HSE12 run on Sc3IrIn2Al3 (P-62m) finished: density of states within about 0.2 eV of the Fermi energy = 0.278 states/eV per atom
HSE run on SrMgZrPt2 (I-4m2) finished: density of states within about 0.2 eV of the Fermi energy = 0.602 states/eV per atom, G_Hill = 27.09 GPa, E_VRH = 73.62 GPa, elastic stiffness c11 = 119.5 GPa, elastic stiffness c12 = 64.62 GPa, elastic stiffness c13 = 69.11 GPa
DFT-LDA run on ZrRuMnAl (F-43m), -1.6% uniaxial strain along [001] finished: density of states within about 0.2 eV of the Fermi energy = 1.079 states/eV per atom, Fermi-surface average of v_F = 1.901 10⁵ m/s, spin polarization P close to the Fermi level = -81.92 %, maximum local spin moment = 1.689 μB, ΔE vs. the undeformed cell = 2.356 meV atom⁻¹, tension-positive uniaxial stress = -3.276 GPa
r²SCAN run on In2GaPBi2 (I-4m2), applied [001]–[110] shear of +1.2% finished: density of states within about 0.2 eV of the Fermi energy = 0.040 states/eV per atom, ΔE vs. the undeformed cell = 0.426 meV atom⁻¹, τ = 0.352 GPa
GGA-PBEsol run on Sc4Ir3 (R-3m), +1% strain along the [11-20] axis, no transverse cell relaxation finished: density of states within about 0.2 eV of the Fermi energy = 0.583 states/eV per atom, ΔE vs. the undeformed cell = 1.229 meV atom⁻¹, tension-positive uniaxial stress = 2.081 GPa
r²SCAN run on HfNb3Sn2 (Amm2) finished: density of states within about 0.2 eV of the Fermi energy = 0.649 states/eV per atom
PBEsol+SOC run on CaFeSn (P4/nmm) finished: density of states within about 0.2 eV of the Fermi energy = 0.798 states/eV per atom, maximum local spin moment = 2.421 μB, highest atom-resolved orbital moment m_L in absolute value = 0.107 μB
HISS run on Ta2CN (Cmc21) finished: density of states within about 0.2 eV of the Fermi energy = 0.429 states/eV per atom
MS-PBEl run on Pd3Si2 (P-3m1) finished: density of states within about 0.2 eV of the Fermi energy = 0.484 states/eV per atom
optB88-vdW run on Rh2In2Sn, (10-10) surface slab, roughly 8 angstroms thick, using the ordered phase's crystallographic axes, outermost indium atoms replaced by lead finished: density of states within about 0.2 eV of the Fermi energy = 0.513 states/eV per atom
optPBE-vdW run on Pd2AuIn (P4/mmm) finished: density of states within about 0.2 eV of the Fermi energy = 0.174 states/eV per atom, G_Hill = 49.05 GPa, E_VRH = 130.8 GPa, elastic stiffness c11 = 180.8 GPa, elastic stiffness c12 = 99.38 GPa, elastic stiffness c13 = 111.1 GPa
rev-vdW-DF2 run on Zr2N (I41/amd) finished: density of states within about 0.2 eV of the Fermi energy = 0.428 states/eV per atom
rVV10 run on Zr5Mo (Cmmm) finished: density of states within about 0.2 eV of the Fermi energy = 1.246 states/eV per atom
GGA-PBEsol run on Nb2Pd4InGa (Pmmm), +6.75% shear strain between [001] and [100] finished: density of states within about 0.2 eV of the Fermi energy = 0.642 states/eV per atom, ΔE vs. the undeformed cell = 21.10 meV atom⁻¹, τ = 6.261 GPa
DFT-LDA run on Au5Sn (R32), applied [0001]–[1-100] shear of +1.5% finished: density of states within about 0.2 eV of the Fermi energy = 0.284 states/eV per atom
GGA-PBEsol run on NpF3 (P6_3/mmc) (remark: doubtful) finished: density of states within about 0.2 eV of the Fermi energy = 1.895 states/eV per atom, spin polarization P close to the Fermi level = 100 %, maximum local spin moment = 3.438 μB
r2SCAN+rVV10 run on MgZr2Mo (P4/mmm) finished: density of states within about 0.2 eV of the Fermi energy = 0.884 states/eV per atom, Fermi-surface average of v_F = 3.436 10⁵ m/s
r²SCAN run on Ta2Cu2Si2AsP (P4mm) finished: density of states within about 0.2 eV of the Fermi energy = 0.353 states/eV per atom
r2SCAN-L run on Ba2PdCuP2 (P-6m2) finished: density of states within about 0.2 eV of the Fermi energy = 0.275 states/eV per atom
GGA-PBEsol run on WAs2 (Cmc2_1), -1% strain applied along the [001] axis finished: density of states within about 0.2 eV of the Fermi energy = 0.212 states/eV per atom, ΔE vs. the undeformed cell = 1.074 meV atom⁻¹, tension-positive uniaxial stress = -2.052 GPa
LAK run on La2Mo2C3 (C2/m), biaxially strained by +3% in the (100) plane, cell otherwise fixed (remark: doubtful: the average over energy may be far from the value at the Fermi level itself, and can even change the other way) finished: density of states within about 0.2 eV of the Fermi energy = 0.414 states/eV per atom
mBEEF run on VSiSe (P4/nmm), at the lattice parameters of NbSiSe finished: density of states within about 0.2 eV of the Fermi energy = 0.453 states/eV per atom
HSE03 run on Ag4Zn2Ge (Cmmm) finished: density of states within about 0.2 eV of the Fermi energy = 0.166 states/eV per atom
HSEsol run on MnCuGa (P-6m2) finished: density of states within about 0.2 eV of the Fermi energy = 0.342 states/eV per atom, spin polarization P close to the Fermi level = -52.85 %, maximum local spin moment = 4.007 μB